{"compound": "GaBr2", "space_group": "Pnna", "method": "HSE06", "calculated minimum vertical gap between the valence and conduction bands [eV]": 3.72, "calculated band gap with SOC [eV]": 3.70}
{"compound": "hexagonal AuCu₆Sn₅", "space_group": "P6̄m2", "system": "neutral Cu vacancy (site 2 of 3), supercell size: 36 atoms, reference: pure elements", "method": "HSE06", "remark": "doubtful: it includes the strain energy of another functional's geometry", "defect formation energy [eV]": 0.51}
{"compound": "rutile-type RuO₂ (100)/orthorhombic Ag₂SeO₄ (111) interface", "method": "r2SCAN+rVV10", "minimum distance across the interface d_min [Å]": 2.08, "interface dipole Δ [eV]": 0.29}
{"compound": "trigonal zinc monosulfide", "space_group": "P3m1", "method": "r²SCAN", "vibrational frequency with the highest IR intensity [cm⁻¹]": 274, "intensity of the strongest IR band [km/mol]": 297, "total infrared intensity [km/mol]": 533, "highest longitudinal-optic (LO) polar mode frequency [cm⁻¹]": 343, "experiment": "ZnS (zincblende, F-43m): zone-centre LO phonon = 351 cm⁻¹ (Raman)"}
{"compound": "triclinic C₁₈H₁₈Cu₃N₁₈Na₂O₆", "space_group": "P1̄", "method": "r2SCAN+rVV10", "saturation magnetic polarisation J_s [T]": 0.050}
{"compound": "orthorhombic Y₇IrSe₅", "space_group": "Cmc2₁", "system": "193Ir Mössbauer parameters", "method": "r2SCAN+rVV10", "Ir IS vs. Ir metal [mm/s]": 2.25}
{"compound": "La4Cu2O", "space_group": "I4/mmm", "method": "r²SCAN", "abs(C_Q) for O [MHz]": 1.98, "highest O NQR frequency [MHz]": 0.593}
{"compound": "tetragonal calcium chromate(VI)", "space_group": "I4₁/amd", "system": "La-on-Ca substitution", "method": "r2SCAN with HSE06 band edges", "remark": "further charges may be stable; Its formation energy is below zero at every Fermi level, so either the crystal takes up this defect in bulk, or a competing phase that would limit it isn't listed", "transition level ε(+1/0) measured from the VBM [eV]": 2.63, "transition level ε(+1/0) measured down from the CBM [eV]": 1.07}